| compound | space group | theory | principal component of the electric field gradient at the calcium site [×10²¹ V/m²] | Ca quadrupolar asymmetry parameter ηQ | Ca quadrupolar coupling magnitude [MHz] | highest Ca NQR frequency [MHz] | principal component of the electric field gradient at the lanthanum site [×10²¹ V/m²] | La quadrupolar asymmetry parameter ηQ |
|---|---|---|---|---|---|---|---|---|
| CaLa2Ir2 intermetallic | P4/mbm | DFT-r2SCAN | 3.14 | 0.00 | 3.10 | 0.664 | 7.13 | 0.70 |